First-principles data

- Bi2TeS2 (R-3m): r²SCAN+rVV10 largest principal value of the r2SCAN BTE lattice thermal conductivity tensor at 300 K 2.38 W m-1 K-1
- CaZn3O4 (Cm): r²SCAN largest principal value of the r2SCAN BTE lattice thermal conductivity tensor at 300 K 12.66 W m-1 K-1